DFT results

1. Hf2BeSi in Amm2: DFT (r2SCAN) unit cell volume 130.1 Å³, number of atoms in the cell 8
2. Zr5CdPb3 in P63/mcm: DFT (r2SCAN) cell volume V 409.1 Å³, number of formula units Z 2
3. TaRuFeIn in F-43m: AM05 unit-cell volume (16 atoms) 236.1 Å³
4. CsSnClI2 in Pmmm: DFT-PBE unit cell volume (5 atoms) 220.0 Å³
5. MoAlB MAB phase: DFT-PBEsol volume of the unit cell 137.8 Å³, number of formula units Z 4
6. CdGe2O5 in P-1: DFT (r2SCAN) unit cell volume 179.8 Å³, number of formula units Z 2, volume per atom 11.24 Å³
7. In2GaP3 in Imm2: DFT (r2SCAN) unit cell volume (12 atoms) 285.4 Å³
8. ZrWAs2O2 in Cm: DFT-PBE unit cell volume (Z = 4) 485.8 Å³
9. SnSi5C6 in P3m1: GFN1-xTB (tight binding) cell volume V (12 atoms) 139.0 Å³, volume per atom 11.59 Å³
10. PrRh3B2 in P6/mmm: r2SCAN+rVV10 unit cell volume (6 atoms) 80.58 Å³
11. Zr3Co in Pnma: BEEF-vdW volume of the unit cell (Z = 4) 323.5 Å³, volume per atom 20.22 Å³
12. wurtzite AlN in P63mc: PBE+SOC unit cell volume 42.58 Å³, number of atoms in the cell 4